{"formula": "2H-SnS2", "sg": "P-3m1", "xc": "PBE+D3(BJ)", "unit cell volume (Z = 1) [Å³]": 67.68}
{"formula": "Pb2SnS3", "sg": "#59", "xc": "LDA", "unit cell volume (Z = 2) [Å³]": 296.8, "volume per atom [Å³]": 24.74}
{"formula": "ordered Y2PTe0.75Se0.25", "sg": "#44", "xc": "PBEsol", "unit cell volume (32 atoms) [Å³]": 782.3}
{"formula": "Cd2AsI", "sg": "#122", "xc": "HSE06+D3", "unit cell volume [Å³]": 517.9, "number of atoms in the cell": 16}
{"formula": "PbCeThO6", "sg": "Imm2", "xc": "r2SCAN+rVV10", "unit cell volume [Å³]": 243.9, "number of formula units Z": 2, "volume per atom [Å³]": 13.55}
{"formula": "ScZnAsO", "sg": "R-3m", "xc": "HSE06", "unit cell volume (hexagonal axes) [Å³]": 377.5, "number of formula units Z": 6, "volume per atom [Å³]": 15.73}
{"formula": "NaZnAs", "sg": "#129", "xc": "r²SCAN", "unit cell volume [Å³]": 121.1, "number of formula units Z": 2}
{"formula": "CrB-type VB", "xc": "r²SCAN", "unit cell volume (8 atoms) [Å³]": 71.76, "volume per atom [Å³]": 8.970}
{"formula": "NbMo2O6", "sg": "P42nm", "xc": "r2SCAN+U", "unit cell volume [Å³]": 212.9, "number of formula units Z": 2}
{"formula": "LaAu4Sn12", "sg": "#204", "xc": "r²SCAN", "unit cell volume (34 atoms) [Å³]": 886.0}
{"formula": "KBa3Sn2TaO10", "sg": "P4/nmm", "xc": "r²SCAN", "unit cell volume (Z = 2) [Å³]": 503.2, "volume per atom [Å³]": 14.80}
{"formula": "Ba2ScAgO4", "sg": "P4/mmm", "xc": "PBEsol", "unit cell volume [Å³]": 139.9, "number of atoms in the cell": 8}
{"formula": "Mg3Rh8In4Sn3", "sg": "#65", "xc": "r²SCAN", "unit cell volume (Z = 2) [Å³]": 607.7, "volume per atom [Å³]": 16.88}
{"formula": "CdIn2SnN4", "sg": "#121", "xc": "r²SCAN", "unit cell volume [Å³]": 249.6, "number of atoms in the cell": 16}
{"formula": "K2TaCl6", "sg": "I4/mmm", "xc": "PBE", "unit cell volume [Å³]": 513.6, "number of formula units Z": 2}
{"formula": "CaCuNiP2", "sg": "#119", "xc": "PET-OMat-S (machine-learned potential)", "unit cell volume (10 atoms) [Å³]": 148.6}